{"compound": "NaLi3PdH4", "space_group": "P-43m", "method": "r²SCAN", "formation enthalpy [eV per atom]": -0.37}
{"compound": "F6 K2 Pd1 Zn1", "space_group": "P4/mmm", "method": "r²SCAN", "formation enthalpy [eV per atom]": -2.47}
{"compound": "Cu1 Ir3", "space_group": "Pm-3m", "method": "RPBE", "remark": "doubtful: it includes the strain energy of another functional's geometry", "formation enthalpy [eV per atom]": 0.24}
{"compound": "Si4 Ta1 W1", "space_group": "P4/mmm", "method": "rev-vdW-DF2", "formation enthalpy [eV per atom]": -0.35}
{"compound": "Ba2 O7 Se2", "space_group": "P2_1/m", "method": "r2SCANh", "formation enthalpy [eV per atom]": -1.94}
{"compound": "Sc3PdO", "space_group": "Pm-3m", "method": "r²SCAN", "formation enthalpy [eV per atom]": -1.63}
{"compound": "antarcticite (CaCl2·6H2O)", "method": "r2SCAN+D3", "formation enthalpy [eV per atom]": -1.33, "expt.": "formation enthalpy = -2625 kJ/mol for CaCl2(H2O)6 (trigonal)"}
{"compound": "famatinite-type InGa3P4", "space_group": "I-42m", "method": "PBEsol", "formation enthalpy [eV per atom]": -0.34}
{"compound": "HfZrC2", "space_group": "P-6m2", "method": "LDA", "remark": "doubtful: it includes the strain energy of another functional's geometry", "formation enthalpy [eV per atom]": -0.64}
{"compound": "Cu1 Ge1 Te3 Zr1", "space_group": "R3m", "method": "r2SCAN+rVV10", "formation enthalpy [eV per atom]": -0.39}
{"compound": "1T-PdTe2", "method": "PBE", "formation enthalpy [eV per atom]": -0.33, "expt.": "formation enthalpy = -75.75 kJ/mol, or -0.2617 eV/atom (298.15 K, solution calorimetry)"}
{"compound": "As1 Co1 O4", "space_group": "Imma", "method": "r2SCAN+U", "formation enthalpy [eV per atom]": -1.22}
{"compound": "Au5 Sn1", "space_group": "F-43m", "method": "PBE", "remark": "doubtful: it includes the strain energy of another functional's geometry", "formation enthalpy [eV per atom]": 0.07, "expt.": "Au5 Sn1 (ζ′, hcp, R32): formation enthalpy = -34.8 kJ/mol, or -0.0601 eV/atom"}
{"compound": "Li2 O3 Ru1", "space_group": "C2/c", "method": "r²SCAN", "formation enthalpy [eV per atom]": -1.71}
{"compound": "TiTa2O7", "space_group": "I-4m2", "method": "r2SCAN+rVV10", "formation enthalpy [eV per atom]": -3.17}
{"compound": "SrMg2Bi2", "space_group": "P-3m1", "method": "PBE", "formation enthalpy [eV per atom]": -0.62}